Calculated properties

We ran r²SCAN+rVV10 with HSE06 band edges on the point defect Li_Ca in CaZn2Sb2 in #164 (in the growth regime where the defect forms most readily) and found that its formation energy E_f of the defect with charge 0 for a Fermi level at the top of the valence band is 0.15 eV and its formation energy E_f of the defect with charge -1 for a Fermi level at the top of the valence band is 0.16 eV. We ran r²SCAN with spin–orbit coupling on mobile holes (h⁺) in T2-MgAl2C2 and found that its thermoelectric power at 900 K and a carrier density of 1e+18 cm⁻³ is 712 uV/K, its thermoelectric power at 900 K and a carrier density of 1e+19 cm⁻³ is 514 uV/K, its thermoelectric power at 900 K and a carrier density of 1e+20 cm⁻³ is 317 uV/K and its thermoelectric power at 900 K and a carrier density of 1e+21 cm⁻³ is 134 uV/K. When Sc3Cu3GeSi2 in #189 is calculated with r2SCAN, the intraband plasma frequency is 2.18 eV, the root-mean-square Fermi velocity is 4.19 ×10⁵ m/s, the product of electrical resistivity ρ and carrier mean free path λ is 44.8 ×10⁻¹⁶ Ω m², the lowest plasma frequency ω_p is 1.76 eV, the maximum Drude plasma frequency is 2.83 eV and the best-axis ρλ is 27.3 ×10⁻¹⁶ Ω m². We ran r²SCAN+U on Ca3MgFe2(CO3)6 in P-1 and found that its distance to the convex hull is 1 meV/atom and its crystallographic density D_x is 3.14 g/cm^3. When Sr2Ni4InSn3 in P-4m2 is calculated with r2SCAN, the closest Ni–Sn contact distance is 2.56 Å, the closest Ni–In contact distance is 2.62 Å and the closest Sr–Ni contact distance is 3.34 Å. We ran HSE06 on MgCdHg4S6 in #8 (uniaxially strained by -1.6% along [100]) and found that its maximum first-shell bond length around sulfur is 2.570 Å and its strain averaged over the two transverse directions is 0.560 %. We ran r2SCAN on Y6GeS4 in #63 and found that its real part of the dielectric function at 633 nm is -4.4 and its imaginary part of the dielectric function at 633 nm is 7.7. When C15 Laves phase CeMg2 is calculated with r2SCAN, the Mg-site V_zz is 0.73 ×10²¹ V/m², the EFG asymmetry parameter η at the Mg site is 0.16, the size of the Mg NMR quadrupolar coupling C_Q is 3.51 MHz and the highest Mg NQR frequency is 1.05 MHz. We ran PBEsol on KNa2Au3SbAs in #160 and found that its ΔE_f is -0.39 eV/atom. When CuTaF6 in #148 is calculated with r2SCAN, the average phonon frequency of the Cu atoms is 111 1/cm, the average phonon frequency of the Ta atoms is 170 1/cm and the average phonon frequency of the F atoms is 292 1/cm. We ran r2SCAN on D022-ScAl3 and found that its atomic volume is 17.6 Å³ per atom. When ordered Cd0.8Hg0.2Se0.2Te0.8 in #82 (uniaxially strained by +2.4% along [110]) is calculated with r2SCAN, the atomic volume is 34.1 Å³ per atom. When C16H12BrFO2S in P-1 is calculated with r²SCAN+rVV10, the m*_DOS (electrons) is 7.3 m_0, the effective density of states at the conduction band edge at 300 K is 5e+20 cm^-3, the spacing of the two lowest CBs is 0.05 eV, the effective mass of a hole (m*_h) is 8.1 m_0, the valence-band density-of-states effective mass is 8.8 m_0 and the N_V (300 K) is 6.6e+20 cm^-3. We ran r2SCAN on ZnGaAlO4 in #74 and found that its heat capacity per unit mass at 300 K is 0.562 J/(g K). When Fr2TbAgBr6 in #225 is calculated with r²SCAN+rVV10 shifted to the HSE06 gap (remark: 4f levels left out), the static index of refraction (electronic only) is 1.86, the electronic dielectric constant is 3.48, the refractive index at a wavelength of 589 nm is 1.91, the constringence is 29, the absorption threshold for vertical transitions at α = 1 μm⁻¹ is 5.05 eV and the computed onset–gap separation (E_onset − E_gap) is 0.53 eV. We ran r²SCAN+rVV10 on Cs3SrSn2Cl9 in #164 and found that its in-plane electron effective mass m*_ab is 0.58 m_0 and its c-axis electron effective mass is 1.1 m_0. When wurtzite MgSe in #186 ((11-20) biaxial strain, ε = +1.5%) is calculated with r2SCAN, the lowest optical phonon frequency at Γ (imaginary shown as negative) is 59.78 1/cm, the orientationally averaged electronic relative permittivity ε_r,∞ is 4.235 and the long-wavelength refractive index n_∞ averaged over polarisation directions is 2.058. Experiment gives unstrained MgSe (phase not stated) a refractive index of 2.42 (at 589 nm). Experiment gives unstrained MgSe (rock-salt, Fm-3m) an electronic permittivity of 5.95. When C13H16FNO in P21 is calculated with HSE06, the computed E_g^dir is 4.78 eV and the computed band gap with SOC is 4.78 eV. When CaCrGe3 in P63/mmc is calculated with r2SCAN, the intraband plasma frequency is 0.91 eV, the root-mean-square Fermi velocity is 2.81 ×10⁵ m/s, the product of electrical resistivity ρ and carrier mean free path λ is 202 ×10⁻¹⁶ Ω m², the lowest plasma frequency ω_p is 0.57 eV, the maximum Drude plasma frequency is 1.03 eV and the best-axis ρλ is 161 ×10⁻¹⁶ Ω m². We ran PBEsol on K3CdH5 in #140 and found that its C13 is 12.16 GPa, its C33 is 34.92 GPa, its C44 is 15.26 GPa, its Poisson's ratio ν_H in the Hill approximation is 0.213, its longitudinal wave velocity of the polycrystalline aggregate is 3.720 km s⁻¹ and its shear sound speed (polycrystalline) is 2.245 km s⁻¹. When MgRhNiIn in #216 is calculated with PBEsol, the ΔE_f is -0.35 eV/atom. When Ag2Au9Sn in #123 is calculated with r2SCAN, the worst-axis resistivity scaling figure of merit ρ_0 × λ is 12.0 ×10⁻¹⁶ Ω m². When an IrO2(100)/tetragonal ZrO2(100) Schottky contact is calculated with r²SCAN+rVV10 with HSE06 band edges (remark: this method failed a lab check: a barrier's change between two metals on one substrate), the electron barrier height is 2.72 eV and the hole barrier height is 2.97 eV. We ran r²SCAN+rVV10 on Pnnm FeP2(010) on Cmc21 Si2N2O(110) and found that its work of separation per unit area is 2.19 J m-2, its minimum atom–atom distance between film and substrate is 1.67 Å and its interface dipole potential step ΔV is 0.00 eV.